In$_{8}$GaSn$_{6}$ (R$\bar{3}$)
functional: r²SCAN
(ρλ)_max (worst transport axis): 21.2 ×10⁻¹⁶ Ω m²

V$_{2}$Fe$_{3}$Ru$_{3}$ (R3m)
functional: r²SCAN
(ρλ)_max (worst transport axis): 26.7 ×10⁻¹⁶ Ω m²
spin polarisation of the current: -7 %

LaIn$_{4}$SnS$_{8}$ (R3m)
functional: r2SCAN+rVV10
(ρλ)_max (worst transport axis): 91.4 ×10⁻¹⁶ Ω m²

CoRhSe$_{4}$ (P2/m)
functional: r2SCAN+rVV10
(ρλ)_max (worst transport axis): 20.3 ×10⁻¹⁶ Ω m²

Fe$_{2}$NiPt$_{9}$ (P4/mmm)
functional: r²SCAN
(ρλ)_max (worst transport axis): 11.3 ×10⁻¹⁶ Ω m²
spin polarisation of the current: 36 %

Hf$_{2}$Co$_{3}$CuAl$_{2}$ (P3m1)
functional: r²SCAN
(ρλ)_max (worst transport axis): 45.5 ×10⁻¹⁶ Ω m²

HfTiZn2In (Amm2)
functional: r²SCAN
(ρλ)_max (worst transport axis): 23.0 ×10⁻¹⁶ Ω m²

La$_{3}$Pt$_{2}$ZnIn$_{3}$ (P$\bar{6}$2m)
functional: r²SCAN
(ρλ)_max (worst transport axis): 43.8 ×10⁻¹⁶ Ω m²

La$_{2}$IrPd$_{3}$Al$_{4}$ (P$\bar{4}$m2)
functional: r²SCAN
(ρλ)_max (worst transport axis): 34.4 ×10⁻¹⁶ Ω m²

Ti$_{3}$PdZn$_{4}$ (P4/mmm)
functional: r²SCAN
(ρλ)_max (worst transport axis): 219 ×10⁻¹⁶ Ω m²

Zr5SbAs2 (I4/mcm)
functional: r²SCAN
(ρλ)_max (worst transport axis): 43.1 ×10⁻¹⁶ Ω m²

La2TaIr4Ge3 (P-4m2)
functional: r²SCAN
(ρλ)_max (worst transport axis): 73.3 ×10⁻¹⁶ Ω m²

V$_{2}$W$_{5}$ (C2/m)
functional: r²SCAN
(ρλ)_max (worst transport axis): 9.90 ×10⁻¹⁶ Ω m²

CaIrIn$_{5}$ (P4/mmm)
functional: r²SCAN
(ρλ)_max (worst transport axis): 22.2 ×10⁻¹⁶ Ω m²

PdZn$_{3}$ (I4/mmm)
functional: r²SCAN
(ρλ)_max (worst transport axis): 17.5 ×10⁻¹⁶ Ω m²

Sc$_{6}$NiSb$_{2}$ (P$\bar{6}$2m)
functional: r²SCAN
(ρλ)_max (worst transport axis): 50.3 ×10⁻¹⁶ Ω m²
spin polarisation of the current: 57 %

IrVTe$_{4}$ (Cm)
functional: r2SCAN+rVV10
(ρλ)_max (worst transport axis): 99.7 ×10⁻¹⁶ Ω m²

LiYbBi (Pnma)
functional: r2SCAN+rVV10
(ρλ)_max (worst transport axis): 184 ×10⁻¹⁶ Ω m²

Nd$_{2}$Fe$_{2}$Si$_{2}$C (C2/m)
functional: r²SCAN
(ρλ)_max (worst transport axis): 90.5 ×10⁻¹⁶ Ω m²

Y$_{3}$Pd$_{2}$ (R$\bar{3}$)
functional: r²SCAN
(ρλ)_max (worst transport axis): 31.0 ×10⁻¹⁶ Ω m²

Sr6PdAu (R-3)
functional: r²SCAN
(ρλ)_max (worst transport axis): 40.3 ×10⁻¹⁶ Ω m²
spin polarisation of the current: 4 %

YMgZn (P$\bar{6}$2m)
functional: r²SCAN
(ρλ)_max (worst transport axis): 28.6 ×10⁻¹⁶ Ω m²

Mg$_{2}$ZrIr$_{3}$ (Cmmm)
functional: r²SCAN
(ρλ)_max (worst transport axis): 14.9 ×10⁻¹⁶ Ω m²

La$_{5}$Ga$_{2}$Te (I4/mcm)
functional: r²SCAN
(ρλ)_max (worst transport axis): 35.7 ×10⁻¹⁶ Ω m²
spin polarisation of the current: -5 %